DFT results

cubic CuAl₃ in Pm3̄m by r2SCAN → density of electronic states g(E) within roughly 0.2 eV on either side of the Fermi level 0.343 states/eV per atom, Fermi-surface average of vF 12.49 10⁵ m/s, Drude ħω_p (rms average over x, y and z) 10.69 eV, product of resistivity and electron mean free path, averaged over directions 6.042 10⁻¹⁶ Ω m²
GaN–a-Al₂Sn₂O₇ interface by dielectric-dependent PBE0 (remark: a learned potential made the glass) → computed gate dielectric bandgap 4.34 eV